(101) Zr7Sn15TaTcO48 surface [P1, triclinic]; r2SCAN meta-GGA; surface energy per unit area 1.1 J m⁻²
Y6Al2N [Fm-3m], (111) surface, 11.0 Å film; DFT (PBEsol); surface energy per unit area 1.2 J m⁻²
(10-10) Mg3ZnAl3 surface [P63/m, hexagonal], 13.7 Å film; PET-MAD-S 1.6 (machine-learned potential); surface energy per unit area 0.9 J m⁻²
(110) Ag2BeSnTe4 surface [I-42m, tetragonal]; r²SCAN+rVV10; surface energy per unit area 0.4 J m⁻²
(100) ordered CdSe0.5Te0.5 surface [P4/nmm, tetragonal], 6.2 Å film; DFT-LDA (remark: doubtful: it includes the strain energy of another functional's geometry); surface energy per unit area 0.7 J m⁻²
(11-20) CaHgBr2 surface [R-3m, rhombohedral], 6.2 Å film; HISS (remark: doubtful: it includes the strain energy of another functional's geometry); surface energy per unit area 0.2 J m⁻²
(211) CaAu5 surface [F-43m, cubic]; r2SCAN meta-GGA; surface energy per unit area 0.9 J m⁻²
(210) Hg4BeSe5 surface [I-4, tetragonal]; r2SCAN meta-GGA; surface energy per unit area 0.2 J m⁻²
(110) CoV surface [Pm-3m, cubic], 12.1 Å film; SevenNet-l3i5 (machine-learned potential); surface energy per unit area 2.5 J m⁻²
(101) AgCu9 surface [P4/mmm, tetragonal], 7.7 Å film; DFT (PBEsol); surface energy per unit area 1.8 J m⁻²
(001) Ba2NbN3 surface [C2/c, monoclinic], N termination above Ba; r2SCAN meta-GGA; surface energy per unit area 0.7 J m⁻²
Ta4Ni3 [P6/mmm], (0001) surface, no spin; DFT (PBEsol); surface energy per unit area 2.5 J m⁻²
(10-10) omega-phase titanium surface, half a plane of Ti termination above Ti; r2SCAN meta-GGA; surface energy per unit area 2.5 J m⁻²; vs experimental value: Ti (P63/mmc): mean surface energy 1.7 J/m²
(001) PoSe3 surface [Im-3m, cubic], 8.8 Å film; PET-MAD-S 1.6 (machine-learned potential); surface energy per unit area 0.1 J m⁻²
(110) AsTeSe4 surface [C2/m, monoclinic]; r²SCAN+D3; surface energy per unit area 0.2 J m⁻²
(310) LiCa4B3N6 surface [Im-3m, cubic]; r2SCAN meta-GGA; surface energy per unit area 1.4 J m⁻²